Computed values

MS-PBEl predicts that the (110) surface of HfZr3Pd2 in P4mm (7.0 Å film) has a work function of 3.62 eV.
LDA gives a (110)-oriented NiPt2Fe3 surface in P4/mmm, #123 (film 7.5 angstroms in thickness) a work function of 4.88 eV.